* tetragonal Mg2CuAlSe4 (#121): PET-OMAD-S (machine-learned potential) C44 23.96 GPa, VRH Poisson's ratio 0.345, speed of sound (longitudinal, polycrystalline) 4.508 km s⁻¹, speed of sound (shear waves, polycrystal) 2.193 km s⁻¹, Debye temperature (elastic) 255.6 K
* tetragonal ordered In0.25Ga0.5Al0.25Sb (#111): GGA-PBEsol (remark: doubtful: differences from other cells or methods may come from unequal k-meshes, smearings or other settings) C44 32.64 GPa
* tetragonal Cs2VOF5 (#107): MACE-MPA-0 (machine-learned potential) C44 0.82 GPa, VRH Poisson's ratio 0.400, speed of sound (longitudinal, polycrystalline) 2.165 km s⁻¹, speed of sound (shear waves, polycrystal) 0.884 km s⁻¹, Debye temperature (elastic) 104.8 K
* rhombohedral BiGaCl6 (#148): PET-OMat-S+D3(BJ) (machine-learned potential) C44 26.26 GPa, VRH Poisson's ratio 0.253, speed of sound (longitudinal, polycrystalline) 3.639 km s⁻¹, speed of sound (shear waves, polycrystal) 2.093 km s⁻¹, Debye temperature (elastic) 237.8 K
* hexagonal ZrVC2 (#194): MACE-MPA-0 (machine-learned potential) (remark: doubtful: it relaxed to a cell whose proportions differ from the given one's by over 8%) C44 174.8 GPa, VRH Poisson's ratio 0.272, speed of sound (longitudinal, polycrystalline) 8.719 km s⁻¹, speed of sound (shear waves, polycrystal) 4.878 km s⁻¹, Debye temperature (elastic) 731.0 K
* hexagonal SrLiP (#194): MACE-MPA-0 (machine-learned potential) C44 31.31 GPa, VRH Poisson's ratio 0.216, speed of sound (longitudinal, polycrystalline) 5.356 km s⁻¹, speed of sound (shear waves, polycrystal) 3.223 km s⁻¹, Debye temperature (elastic) 376.6 K
* tetragonal TaV2Mo2Si10 (#139): MACE-MPA-0 (machine-learned potential) C44 143.2 GPa, VRH Poisson's ratio 0.238, speed of sound (longitudinal, polycrystalline) 8.149 km s⁻¹, speed of sound (shear waves, polycrystal) 4.779 km s⁻¹, Debye temperature (elastic) 663.4 K
* rhombohedral RbCuF6 (#148): GGA-PBEsol C44 3.50 GPa, VRH Poisson's ratio 0.350, speed of sound (longitudinal, polycrystalline) 2.370 km s⁻¹, speed of sound (shear waves, polycrystal) 1.138 km s⁻¹, Debye temperature (elastic) 154.2 K
* rhombohedral ordered In0.8Al0.2As0.8Sb0.2 (#160): PET-MAD-S 1.6 (machine-learned potential) C44 22.51 GPa, VRH Poisson's ratio 0.302, theoretical Vickers hardness (H_v, empirical model) 3.781 GPa, speed of sound (longitudinal, polycrystalline) 4.083 km s⁻¹, speed of sound (shear waves, polycrystal) 2.174 km s⁻¹, Debye temperature (elastic) 236.9 K
* YGaO3 (Pm-3m): GGA-PBEsol C44 99.26 GPa, VRH Poisson's ratio 0.273, speed of sound (longitudinal, polycrystalline) 7.392 km s⁻¹, speed of sound (shear waves, polycrystal) 4.131 km s⁻¹, Debye temperature (elastic) 617.6 K
* Cs3InCl6 (R-3): Hartree-Fock C44 3.06 GPa, maximum zone-centre phonon frequency ω_max of the modelled cell 277.4 cm-1, VRH Poisson's ratio 0.383, speed of sound (longitudinal, polycrystalline) 2.317 km s⁻¹, speed of sound (shear waves, polycrystal) 1.011 km s⁻¹, Debye temperature (elastic) 97.97 K
* rhombohedral ZnAl2SnO6 (#146): rigid-ion Morse (force field) C44 81.38 GPa, VRH Poisson's ratio 0.295, speed of sound (longitudinal, polycrystalline) 7.645 km s⁻¹, speed of sound (shear waves, polycrystal) 4.119 km s⁻¹, Debye temperature (elastic) 642.5 K